First-principles data

compound	symmetry	case	functional	remark	result
RbDyS2	R-3m	Dy vacancy, in the growth that favours it most	r2SCAN+rVV10 with HSE06 band edges	further charges may be stable	charge-state -3 formation energy (EF at the VB maximum) 7.60 eV
K4Br3Cl	Cmmm	-	HSE06 hybrid DFT	-	calculated direct band gap 5.75 eV; calculated band gap in the presence of spin-orbit coupling 5.60 eV; calculated minimum direct band gap with spin-orbit coupling 5.60 eV